Simulation summary

With r2SCAN meta-GGA, we obtain for MgZrF6 (Fm-3m) (remark: has imaginary modes) a phonon ω_min (imaginary modes negative) of -18 1/cm, a phonon cutoff frequency of 666 1/cm and a highest LO phonon frequency at Γ of 665 1/cm. With r2SCAN meta-GGA, we obtain for AlF3 (Pm-3m) (remark: has imaginary modes) a phonon ω_min (imaginary modes negative) of -63 1/cm, a phonon cutoff frequency of 814 1/cm and a highest LO phonon frequency at Γ of 814 1/cm. With r2SCAN meta-GGA, we obtain for Tl2BaMo2O8 (R-3m) (remark: has imaginary modes) a phonon ω_min (imaginary modes negative) of -56 1/cm, a phonon cutoff frequency of 923 1/cm and a highest LO phonon frequency at Γ of 923 1/cm. With r2SCAN meta-GGA, we obtain for Sc7NCl12 (R-3) (remark: has imaginary modes) a phonon ω_min (imaginary modes negative) of -115 1/cm. With r2SCAN meta-GGA, we obtain for Sr6InRu2O12 (C2/m) (remark: has imaginary modes) a phonon ω_min (imaginary modes negative) of -70 1/cm. With r2SCAN meta-GGA, we obtain for MnSi4P4 (P1) (remark: has imaginary modes) a phonon ω_min (imaginary modes negative) of -165 1/cm and a phonon cutoff frequency of 511 1/cm. With r2SCAN meta-GGA, we obtain for Nb5Se4 (I4/m) (remark: has imaginary modes) a phonon ω_min (imaginary modes negative) of -39 1/cm and a phonon cutoff frequency of 260 1/cm. With r2SCAN meta-GGA, we obtain for TmAl3C3 (P63/mmc) (remark: has imaginary modes) a phonon ω_min (imaginary modes negative) of -91 1/cm and a phonon cutoff frequency of 849 1/cm. Calculations on Sr2Ag2RuO6 (C2/m) with r2SCAN meta-GGA (remark: has imaginary modes) yield a phonon ω_min (imaginary modes negative) of -37 1/cm. Calculations on Ba2PrSbO6 (Fm-3m) with r2SCAN meta-GGA (remark: has imaginary modes) yield a phonon ω_min (imaginary modes negative) of -106 1/cm and a phonon cutoff frequency of 763 1/cm. With r2SCAN meta-GGA, we obtain for copper(I) phosphate (I-42m) (remark: has imaginary modes) a phonon ω_min (imaginary modes negative) of -113 1/cm. Calculations on rhombohedral tricalcium silicate (R3m) with r2SCAN meta-GGA (remark: has imaginary modes) yield a phonon ω_min (imaginary modes negative) of -58 1/cm and a phonon cutoff frequency of 1028 1/cm. With r2SCAN meta-GGA, we obtain for BaPdRuO6 (P312) (remark: has imaginary modes) a phonon ω_min (imaginary modes negative) of -117 1/cm. With r2SCAN meta-GGA, we obtain for Ca2Sb2O2Se3 (C2/m) (remark: has imaginary modes) a phonon ω_min (imaginary modes negative) of -65 1/cm, a phonon cutoff frequency of 621 1/cm and a highest LO phonon frequency at Γ of 617 1/cm. With r2SCAN meta-GGA, we obtain for Y2Zr8O19 (P-4m2) (remark: has imaginary modes) a phonon ω_min (imaginary modes negative) of -200 1/cm, a phonon cutoff frequency of 732 1/cm and a highest LO phonon frequency at Γ of 704 1/cm. With r2SCAN meta-GGA, we obtain for BaSrInSbO6 (F-43m) (remark: has imaginary modes) a phonon ω_min (imaginary modes negative) of -126 1/cm and a phonon cutoff frequency of 784 1/cm.